Calculated properties

Within PBEsol, Ni1 Pt1 [#12] is found to have a unit cell volume (Z = 4) of 103.0 Å³.
Within MEAM (force field), Cr1 Fe1 Ni2 [#99] is found to have a unit cell volume (4 atoms) of 45.87 Å³.
Cs2 F4 Ni1 [#139] was studied in r2SCAN+rVV10, where its unit cell volume (14 atoms) equals 250.4 Å³.
Within r2SCAN, PrNdCo4 [Pmmm] is found to have a unit cell volume of 114.5 Å³ and a number of atoms in the cell of 6.
As1 Ge1 K1 [#156] was studied in r2SCAN+rVV10, where its unit cell volume equals 80.37 Å³ and its number of atoms in the cell equals 3.
Within r2SCAN+U, Al2 O5 Ti1 [#36] is found to have a unit cell volume of 326.7 Å³, a number of formula units Z of 4 and a volume per atom of 10.21 Å³.
Within rVV10, Mo1 Nb1 Te4 [#187] is found to have a unit cell volume (6 atoms) of 163.6 Å³.
Ta4Nb2V [Cmmm] was studied in PET-OMAD-S (machine-learned potential), where its unit cell volume (Z = 2) equals 241.3 Å³.
Cu3 Ga1 O6 Sc2 [#182] was studied in r2SCAN, where its unit cell volume (Z = 2) equals 290.6 Å³.
C3 Hf1 Ta2 [#164] was studied in PBEsol, where its unit cell volume equals 67.93 Å³ and its number of formula units Z equals 1.
Within LDA, Al3 As2 Ga1 N2 [#156] is found to have a unit cell volume of 126.8 Å³ and a number of atoms in the cell of 8.
Al4 As1 Ga1 P4 [#8] was studied in PET-OMat-S (machine-learned potential), where its unit cell volume equals 427.6 Å³ and its number of formula units Z equals 2.
RuCu8 [I4/mmm] was studied in PBEsol, where its unit cell volume (18 atoms) equals 209.2 Å³ and its volume per atom equals 11.62 Å³.
Within r2SCAN+rVV10, B3 Bi1 O6 [#5] is found to have a unit cell volume (20 atoms) of 216.2 Å³.
K2 O8 S1 Se1 [#1] was studied in MACE-MPA-0 (machine-learned potential), where its unit cell volume (12 atoms) equals 211.4 Å³.
Within r2SCAN+rVV10, Bi1 O5 Y2 [#2] is found to have a unit cell volume of 457.6 Å³, a number of formula units Z of 4 and a volume per atom of 14.30 Å³.
Within SevenNet-0 (machine-learned potential), zinc-blende HgSe is found to have a unit cell volume of 246.9 Å³ and a number of atoms in the cell of 8.
Al5 In1 N3 P3 [#1] was studied in LDA, where its unit cell volume equals 182.5 Å³ and its number of atoms in the cell equals 12.
Al4 In3 N8 Ti1 [#156] was studied in PET-OMat-S (machine-learned potential), where its unit cell volume (16 atoms) equals 205.4 Å³ and its volume per atom equals 12.84 Å³.
Au2 Ca1 Ge1 S2 Se2 [#5] was studied in HSE06+D3, where its unit cell volume equals 401.6 Å³, its number of atoms in the cell equals 16 and its volume per atom equals 25.10 Å³.
Within r2SCAN+D3(BJ), Ga1 In1 S2 [#123] is found to have a unit cell volume of 79.52 Å³ and a number of formula units Z of 1.
Within r2SCAN, F1 Na1 [#194] is found to have a unit cell volume (Z = 2) of 48.68 Å³.
Ca1 O4 Sr1 V1 [#129] was studied in r2SCAN+U, where its unit cell volume (14 atoms) equals 177.9 Å³.
Ag7 Au1 Bi2 In4 Sb2 [#8] was studied in PET-OMAD-S (machine-learned potential), where its unit cell volume (Z = 2) equals 689.1 Å³.
Cd2 Mg3 Pd4 [#164] was studied in MACE-MPA-0 (machine-learned potential), where its unit cell volume equals 156.9 Å³, its number of atoms in the cell equals 9 and its volume per atom equals 17.44 Å³.
Within r2SCAN, CsAuF2 [P4/mmm] is found to have a unit cell volume (Z = 1) of 99.44 Å³ and a volume per atom of 24.86 Å³.
Within r2SCAN+U, PbNi7Ge12O32 [Cm] is found to have a unit cell volume of 1101 Å³ and a number of atoms in the cell of 104.
B1 Ga1 La1 Ni3 [#191] was studied in r2SCAN, where its unit cell volume equals 163.9 Å³ and its number of formula units Z equals 2.
Within PET-OMAD-S (machine-learned potential), AgPSe [Pnma] is found to have a unit cell volume (12 atoms) of 264.1 Å³ and a volume per atom of 22.01 Å³.
Within PET-MAD-S 1.6 (machine-learned potential), S1 Se1 Zn2 [#156] is found to have a unit cell volume of 169.1 Å³, a number of formula units Z of 2 and a volume per atom of 21.14 Å³.
Pb2CaMoO6 [Fm-3m] was studied in r2SCAN, where its unit cell volume (Z = 4) equals 563.9 Å³.
Al2 Ca1 Pt3 [#191] was studied in PBEsol, where its unit cell volume (Z = 1) equals 104.5 Å³.